Q: What does HSE06 hybrid DFT give for barium calcium ruthenium oxide (BaCaRu2O8) (space group R-3)?
A: The calculated band gap is 2.56 eV.

Task: estimate the r2SCAN meta-GGA result for rubidium strontium iridium oxide (Rb3Sr3IrO8) (space group R-3m).
Answer: magnetic moment per atom 0.13 μB/atom

Task: estimate the HSE06 hybrid DFT result for thallium manganese tin bromide (TlMnSnBr6) (space group P312).
Answer: calculated band gap 0.81 eV

Task: estimate the r²SCAN + spin-orbit coupling result for electrons in spinel CdAl2S4 (space group Fd-3m).
Answer: largest ratio of power factor to scattering time at room temperature with a thermopower of at least 100 μV/K in magnitude 8.8 ×10¹⁰ W/(m K² s)

Task: estimate the r²SCAN+rVV10 shifted to the HSE06 gap result for HgPSe2S (space group P-1).
Answer: static index of refraction (electronic only) 2.68, ion-clamped dielectric constant 7.16, 589 nm refractive index 2.93, optical birefringence (λ → ∞) 0.446, birefringence (λ = 589 nm) 0.527 and direct-transition absorption onset at α = 1 × 10⁴ cm⁻¹ 2.58 eV

Task: estimate the r²SCAN+U result for RbUGeO5 (space group C2/c).
Answer: energy above the convex hull 32 meV per atom and density ρ 5.98 g/cm^3

Q: What does r2SCAN meta-GGA give for tantalum sulfide (Ta6S) (space group C2/c) (temp. 300 K) (remark: metallic, and in good metals electrons carry most of the heat; the lattice part leaves out scattering by electrons, so may be too high)?
A: The lattice contribution to the thermal conductivity is 6.7 W/m-K, the phonon thermal conductivity of the isotopically pure crystal is 6.7 W/m-K, the κ_ph with boundary scattering for 100 nm grains is 4.0 W/m-K, the lattice thermal diffusivity is 3.0 mm²/s, the C_V per unit volume is 2.23 MJ/(m³ K) and the anharmonic linewidth/frequency (heat-capacity-weighted, %) is 0.53.

Q: What does r2SCAN meta-GGA give for Sr2Mg4Au3Zn (space group P-4m2)?
A: The width of the hyperbolic frequency range is 0.00 eV and the absorptive part ε_2 of the interband dielectric function averaged from 800 to 2500 nm is 44.

Task: estimate the r²SCAN+rVV10 result for SiO2–SrO glass (85 mol% SiO2, 15 mol% SrO) (remark: a learned potential made the glass).
Answer: harmonic heat capacity at 100 K 0.256 J/(g K), harmonic heat capacity at 150 K 0.386 J/(g K), harmonic heat capacity at 200 K 0.494 J/(g K), harmonic heat capacity at 250 K 0.583 J/(g K), harmonic heat capacity at room temperature 0.658 J/(g K) and harmonic heat capacity at 400 K 0.772 J/(g K)

Q: What does r2SCAN meta-GGA give for BaTiOF4 (space group Pbcm)?
A: The barium 5p occupation number per atom is 6.0, the occupied Ba 5p band centre relative to the VBM is -9.39 eV, the titanium 3d occupation number per atom is 1.8, the occupied Ti 3d band centre relative to the VBM is -3.14 eV, the oxygen 2p occupation number per atom is 4.9 and the occupied O 2p band centre relative to the VBM is -1.52 eV.

Task: estimate the r²SCAN+D3(BJ)-ATM result for LaH2Br (space group R-3m) (at 1.5 GPa).
Answer: calculated E_g^dir 3.198 eV

Task: estimate the r²SCAN+rVV10 result for sodium calcium arsenide (NaCaAs) (space group F-43m).
Answer: arsenic 4s occupation number per atom 1.8, occupied As 4s band centre relative to the VBM -8.67 eV, arsenic 4p occupation number per atom 4.9 and occupied As 4p band centre relative to the VBM -0.52 eV

Task: estimate the HSEsol result for Ag3VO4 (silver orthovanadate) (space group Cc).
Answer: formation energy from the elements -1.11 eV atom⁻¹

Q: What does r2SCAN meta-GGA give for BeGa2S4 (space group I-42m)?
A: The effective mass of electrons is 0.28 m₀.

Q: What does r2SCAN meta-GGA give for erbium indium oxide (ErInO3) (space group R3c)?
A: The electron Fröhlich coupling constant α is 1.41, the electron Fröhlich polaron binding energy E_pol is 100.6 meV, the Fröhlich polaron mass for electrons is 0.467 m₀, the dimensionless Fröhlich parameter α (holes) is 3.64 and the binding energy of the large hole polaron is 268.4 meV.

Q: What does HSE06 + spin-orbit coupling give for hole transport in barium magnesium antimonide (BaMg5Sb4) (space group P-3m1)?
A: The largest ratio of power factor to scattering time at room temperature with a thermopower of at least 100 μV/K in magnitude is 2.6 ×10¹⁰ W/(m K² s).

Q: What does r²SCAN with HSE06 band edges give for a La atom occupying a Ca lattice site in Ca2(Se2O5)(SeO3) (space group P-1) (Wyckoff 2i, at 0.26 0.54 0.65 in direct coordinates)?
A: The (1+/1-) level relative to the valence band maximum is 3.13 eV and the (1+/1-) level's depth below the conduction band minimum is 1.79 eV.

Task: estimate the HSE06 hybrid DFT result for ZnGeF6 (zinc fluorogermanate) (space group R-3).
Answer: calculated smallest direct gap 7.31 eV and calculated E_g (with SOC) 7.26 eV

Q: What does r²SCAN with HSE06 band edges give for a C atom occupying a N lattice site in gallium aluminum nitride (Ga3AlN4) (space group Cm) (Wyckoff 2a (0.44, 0, 0.77), at the chemical potential limit that most favors the defect)?
A: The formation energy for E_F in the middle of the band gap is 1.99 eV.

Q: What does r2SCAN meta-GGA give for barium bismuth rhodium oxide (Ba2BiRhO6) (space group Fm-3m)?
A: The magnetisation μ_0M is 0.15 T and the spin polarization at the Fermi level is -92 %.

Task: estimate the r²SCAN+rVV10 result for a SrHfO3 (001)/monolayer WSe2 stack (remark: this method missed its lab check).
Answer: film material's bulk k-value (static, out-of-plane) 25.9 and clamped-ion bulk permittivity of the film material in the film thickness direction 4.13

Q: What does r2SCAN meta-GGA give for cobalt palladium copper nitride (CoPdCu2N) (space group P4/mmm) (-1.5% (001) biaxial strain)?
A: The lowest zone-centre optic mode frequency (negative when imaginary) is 132.4 cm^-1.

Q: What does SevenNet-l3i5 (machine-learned potential) give for PbGe2Si2 (space group R3m)?
A: The single-crystal elastic constant C44 is 16.84 GPa, the VRH Poisson's ratio is 0.332, the longitudinal sound speed in the polycrystalline material is 3.884 km s⁻¹, the polycrystalline shear wave velocity is 1.948 km s⁻¹ and the Debye characteristic temperature from elastic data is 219.1 K.

Task: estimate the r2SCAN meta-GGA result for KCu2(SO4)2(OH)2 (space group C2/m).
Answer: d ln M/d ln V -0.03 and inverse volume compressibility 36.5 GPa